DFT results

Bi1 Cu1 Se3 Sr1 [P2_1/m], free carriers (electrons)
functional: r2SCAN+SOC
remark: The undoped crystal's own electrons and holes change the coefficient by 10 μV/K or more up to 10¹⁹ per cm³ at 600 K and up to 10²⁰ at 900 K, and the second set's often at heavier doping and lower temperature too. Those values hang on the gap, and on giving electrons and holes the same relaxation time. r2SCAN usually makes a gap too narrow. HSE06 gives these bands a gap of 0.93 eV
thermoelectric power (TEP) at 900 K with doping of 1e+18 per cubic centimetre: -102 μV/K
thermoelectric power (TEP) at 900 K with doping of 1e+19 per cubic centimetre: -130 μV/K
thermoelectric power (TEP) at 900 K with doping of 1e+20 per cubic centimetre: -173 μV/K
thermoelectric power (TEP) at 900 K with doping of 1e+21 per cubic centimetre: -52 μV/K

rhodium diarsenide [P2_1/c], free carriers (electrons)
functional: HSE06+SOC
thermoelectric power (TEP) at 900 K with doping of 1e+18 per cubic centimetre: 72 μV/K
thermoelectric power (TEP) at 900 K with doping of 1e+19 per cubic centimetre: -367 μV/K
thermoelectric power (TEP) at 900 K with doping of 1e+20 per cubic centimetre: -379 μV/K
thermoelectric power (TEP) at 900 K with doping of 1e+21 per cubic centimetre: -190 μV/K

Ba3LaScS6 [R-3c], electrons
functional: HSE06+SOC
thermoelectric power (TEP) at 900 K with doping of 1e+18 per cubic centimetre: -722 μV/K
thermoelectric power (TEP) at 900 K with doping of 1e+19 per cubic centimetre: -524 μV/K
thermoelectric power (TEP) at 900 K with doping of 1e+20 per cubic centimetre: -324 μV/K
thermoelectric power (TEP) at 900 K with doping of 1e+21 per cubic centimetre: -111 μV/K

calcium borohydride borate [Cmc2_1], hole-type charge carriers
functional: HSE06+SOC
thermoelectric power (TEP) at 900 K with doping of 1e+18 per cubic centimetre: 746 μV/K
thermoelectric power (TEP) at 900 K with doping of 1e+19 per cubic centimetre: 548 μV/K
thermoelectric power (TEP) at 900 K with doping of 1e+20 per cubic centimetre: 350 μV/K
thermoelectric power (TEP) at 900 K with doping of 1e+21 per cubic centimetre: 150 μV/K